Calculated properties

TaHf₂S₂Se₄ (No. 8) / rVV10 / density of states within about 0.2 eV of the Fermi energy 0.429 states/eV per atom / G_VRH 25.32 GPa / Young's modulus (Voigt–Reuss–Hill average) 62.45 GPa / Poisson's ratio ν_H in the Hill approximation 0.233
Cd₂Zn₃Ga₃ (No. 155) / DFT (LDA) / density of states within about 0.2 eV of the Fermi energy 0.333 states/eV per atom
SrAg₃Al₂ (No. 191), -3% uniaxial strain along [0001] / AM05 / density of states within about 0.2 eV of the Fermi energy 0.498 states/eV per atom / axial stress under uniaxial loading (tensile positive) -1.989 GPa
BaIr2As2 (I4/mmm) / DFT-PBEsol / density of states within about 0.2 eV of the Fermi energy 0.549 states/eV per atom / G_VRH 45.54 GPa / Young's modulus (Voigt–Reuss–Hill average) 118.0 GPa / elastic constant C11 199.7 GPa / elastic constant C12 86.92 GPa / elastic constant C13 59.12 GPa
LaIrAs (No. 109), +1% biaxial strain in the (100) plane / MN15-L / density of states within about 0.2 eV of the Fermi energy 0.509 states/eV per atom
L12 TiPd₃, +3% uniaxial strain along [111] / AM05 (remark: doubtful: the average over energy may be far from the value at the Fermi level itself, and can even change the other way) / density of states within about 0.2 eV of the Fermi energy 0.608 states/eV per atom / average v_F 2.019 10⁵ m/s
Mg₂CuAl (No. 194) / DFT-PBEsol / density of states within about 0.2 eV of the Fermi energy 0.309 states/eV per atom
Zn₈Si (No. 139), on the lattice of Cu8Si / DFT-PBEsol (remark: doubtful: the k-mesh, or the interpolation on it, may be too coarse) / density of states within about 0.2 eV of the Fermi energy 0.236 states/eV per atom
CsBC (No. 187) / DFT (r2SCAN) / density of states within about 0.2 eV of the Fermi energy 0.064 states/eV per atom / G_VRH 76.42 GPa / Young's modulus (Voigt–Reuss–Hill average) 185.6 GPa / elastic constant C11 319.2 GPa / elastic constant C12 101.9 GPa / elastic constant C13 -3.72 GPa
V₅Ga₂C₃ (No. 166) / DFT (r2SCAN) / density of states within about 0.2 eV of the Fermi energy 0.507 states/eV per atom
LuAu2In2 (I4/mmm) / AM05 (remark: doubtful) / density of states within about 0.2 eV of the Fermi energy 0.436 states/eV per atom
Lu₃Zn₄Si₂ (No. 189) / OFR2 / density of states within about 0.2 eV of the Fermi energy 0.345 states/eV per atom
PdCu₂Si (No. 139) / DFT (r2SCAN) / density of states within about 0.2 eV of the Fermi energy 0.298 states/eV per atom / average v_F 8.281 10⁵ m/s
IrRu₃ (No. 12) / vdW-DF-C09 / density of states within about 0.2 eV of the Fermi energy 0.970 states/eV per atom / average v_F 6.296 10⁵ m/s
β-NiMn, +2% uniaxial strain along [001] / v2-sregTM / density of states within about 0.2 eV of the Fermi energy 0.700 states/eV per atom / average v_F 3.315 10⁵ m/s / spin polarization near E_F -60.35 % / largest local spin magnetic moment μ_spin 3.539 Bohr magnetons
VCo6Ge (P4/mmm), -0.5% biaxial strain in the (001) plane / TASK (remark: doubtful) / density of states within about 0.2 eV of the Fermi energy 1.076 states/eV per atom / spin polarization near E_F -65.61 % / largest local spin magnetic moment μ_spin 1.756 Bohr magnetons
FeCoAl (I4mm) / hybrid DFT (HSE06) / density of states within about 0.2 eV of the Fermi energy 0.356 states/eV per atom / spin polarization near E_F -37.17 % / largest local spin magnetic moment μ_spin 2.958 Bohr magnetons
VMnGa (No. 107), +0.75% uniaxial strain along [001] / hybrid DFT (HSE06) / density of states within about 0.2 eV of the Fermi energy 0.554 states/eV per atom / average v_F 4.232 10⁵ m/s / strain energy E_s 0.465 meV atom⁻¹ / axial stress under uniaxial loading (tensile positive) 1.369 GPa
PtNi₂Co₃ (No. 123) / DFT (r2SCAN) / density of states within about 0.2 eV of the Fermi energy 0.793 states/eV per atom / spin polarization near E_F -62.05 % / largest local spin magnetic moment μ_spin 2.041 Bohr magnetons
PtNi₂Pb (No. 119) / DFT-PBEsol / density of states within about 0.2 eV of the Fermi energy 0.791 states/eV per atom / average v_F 3.582 10⁵ m/s / G_VRH 39.73 GPa / Young's modulus (Voigt–Reuss–Hill average) 111.1 GPa / elastic constant C11 213.0 GPa / elastic constant C12 163.2 GPa
MoWFe₂As₄ (No. 6) / HISS / density of states within about 0.2 eV of the Fermi energy 0.370 states/eV per atom / spin polarization near E_F -5.67 % / largest local spin magnetic moment μ_spin 3.162 Bohr magnetons
CaScZnGa, (110) film, about 7 Å thick, with Mg for the outermost Ca / hybrid DFT (HSE06) / density of states within about 0.2 eV of the Fermi energy 0.414 states/eV per atom
Co₃Si (No. 221) / PBEsol+SOC / density of states within about 0.2 eV of the Fermi energy 1.642 states/eV per atom / largest local spin magnetic moment μ_spin 0.926 Bohr magnetons / maximum absolute m_orb over all atomic sites 0.066 Bohr magnetons
In₄LaCd (No. 123) / OFR2 / density of states within about 0.2 eV of the Fermi energy 0.583 states/eV per atom